Calculated properties

crystal  space group  case  functional  result
trigonal CuYS2  P3m1  -  SevenNet-l3i5 (machine-learned potential)  K_0 76 GPa
monoclinic Ni3ZnS4  C2  -  r²SCAN+rVV10  ρ_calc 4.50 g/cm^3; energy relative to the most stable decomposition products 107 meV per atom; E_coh 4.11 eV atom⁻¹
orthorhombic AgCaAs  Pnma  T/K = 300  r2SCAN meta-GGA  median heat-carrier MFP 24 nm; κ-weighted median phonon speed 2.2 km s⁻¹; median lifetime of heat-carrying phonons 11 ps
orthorhombic Al2Ga2As2O9  Pbam  T/K = 300  r2SCAN meta-GGA  κ-weighted median phonon speed 3.5 km s⁻¹